orthorhombic Li2YScTe4 [Imma] | SevenNet-l3i5 (machine-learned potential) | volume of the unit cell: 878.9 Å³ | number of formula units Z: 4
TlBiTe2 [R-3m] | PET-OMat-S (machine-learned potential) | volume of the unit cell (hexagonal axes, Z = 3): 439.5 Å³
rhombohedral SnCO3 [R3m] | r²SCAN | volume of the unit cell (hexagonal axes, 15 atoms): 197.4 Å³ | volume per atom: 13.16 Å³
orthorhombic WMoGeSi [Pmm2] | r²SCAN | volume of the unit cell: 61.35 Å³ | number of formula units Z: 1
monoclinic Li2BaCaP2 [C2/m] | PBEsol | volume of the unit cell: 256.1 Å³ | number of formula units Z: 2
monoclinic SrLa2CoO6 [P21/c] | r2SCAN+U | volume of the unit cell: 275.4 Å³ | number of atoms in the cell: 20
SrLa2Ir6Si6 [Fmmm] | r²SCAN | volume of the unit cell: 1061 Å³ | number of atoms in the cell: 60
rhombohedral Ge4SeS3 [R3m] | rev-vdW-DF2 | volume of the unit cell (hexagonal axes): 527.2 Å³ | number of formula units Z: 3